Simulation summary

compound & symmetry & system & method & result \\
\hline
HfTiAl$_{6}$ & P$\bar{6}$m2, hexagonal & - & PBEsol & formation enthalpy -0.3 eV/atom \\
α-O & - & under 1.5 GPa pressure & HSE06+D3(BJ) & softest optical mode frequency at q = 0 (negative if unstable) 133.9 1/cm \\